DFT results

compound  space group  functional  real part of the relative permittivity at 633 nm  Im(ε) at 633 nm
Al₁₅YEr₄  R3̄m, No. 166  r2SCAN meta-GGA  -1.0  33
Cu₄Y₂Ge₃Si  P4̄m2, No. 115  r2SCAN meta-GGA  2.6  18
CuLaGe₃  P2/m, No. 10  r2SCAN meta-GGA  0.18  21
CuTi₆P₂  P6̄2m, No. 189  r2SCAN meta-GGA  0.83  23